DFT results

Formula & Space group & Method & Real part ε$_1$ of the complex permittivity for 633 nm light & Imaginary part of the relative permittivity at 633 nm \\
\hline
Mg$_4$In$_3$Bi$_2$ & P-1, No. 2 & r2SCAN+rVV10 & -26 & 25 \\
Ta$_6$Zn$_7$ & R-3m, No. 166 & r²SCAN & -1.1 & 24 \\
La$_4$Pd$_2$Cu$_5$ & P2/m, No. 10 & r²SCAN & -4.5 & 13 \\
Ba$_2$Mg$_6$Zn$_3$ & P-62m, No. 189 & r²SCAN & -10 & 7.7 \\
ordered AgIn$_{0.5}$Al$_{0.5}$ & C2/m, No. 12 & r²SCAN & -17 & 17 \\
NbFeRhPt & Pmmm, No. 47 & r²SCAN & 12 & 49 \\
Ag5Au6Ga & Cmmm & r²SCAN & -16 & 4.9 \\
IrAgGa$_4$ & Cmmm, No. 65 & r²SCAN & -3.3 & 19 \\
dibarium nitride (Ba$_2$N) & P-3m1, No. 164 & r2SCAN+rVV10 & 7.2 & 4.5 \\
Cu$_8$SnS$_8$ & P-4m2, No. 115 & r²SCAN & 1.7 & 2.1 \\
Ca$_2$Cu$_6$Ge$_5$ & I4/mmm, No. 139 & r²SCAN & -6.9 & 6.2 \\
Zr3CoAl3Si2 & P-62m & r²SCAN & 5.1 & 24 \\
La$_4$SiN$_2$ & Cmcm, No. 63 & r²SCAN & 1.5 & 11 \\
CaZn$_2$AlSi & Imm2, No. 44 & r²SCAN & 12 & 20 \\
Mg$_3$Pt$_{12}$In & P4/mmm, No. 123 & r²SCAN & -2.6 & 33 \\
LaNi$_9$Ge$_2$ & I4$_1$/amd, No. 141 & r²SCAN & -12 & 23 \\
TiRhSi & Pnma, No. 62 & r²SCAN & 2.5 & 26 \\
ordered Zr$_{0.5}$Ti$_{0.5}$Co & P4/mmm, No. 123 & r²SCAN & 9.8 & 20 \\
Fe$_3$Pt & I4/mmm, No. 139 & r²SCAN & -7.6 & 25 \\
Sc$_3$Ni$_2$IrAl$_3$ & P-62m, No. 189 & r²SCAN & 1.4 & 19 \\
Ti$_5$Rh$_2$In$_4$ & Pbam, No. 55 & r²SCAN & 0.87 & 22 \\
Ti$_2$Pd$_2$Au & Cmcm, No. 63 & r²SCAN & 8.2 & 21 \\
Ca$_2$Pt$_3$Al$_4$Si & P-4m2, No. 115 & r²SCAN & -5.9 & 21 \\
Mg$_2$Rh$_4$AlSi & P4/mmm, No. 123 & r²SCAN & -0.84 & 18 \\